{"formula": "Cs2SnAs2O6", "sg": "P-3m1", "xc": "r2SCAN + spin-orbit coupling", "spin-orbit-induced spin splitting in the valence band [meV]": 0.00, "coefficient α of the SOC-induced valence-band spin splitting [eV Å]": 0.00, "magnitude of the conduction-band spin splitting [meV]": 0.00, "k-linear conduction-band spin-splitting coefficient [eV Å]": 0.00}
{"formula": "SrSn3Te4", "sg": "Cmmm", "xc": "r2SCAN + spin-orbit coupling", "spin-orbit-induced spin splitting in the valence band [meV]": 0.00, "coefficient α of the SOC-induced valence-band spin splitting [eV Å]": 0.00, "magnitude of the conduction-band spin splitting [meV]": 0.00, "k-linear conduction-band spin-splitting coefficient [eV Å]": 0.00}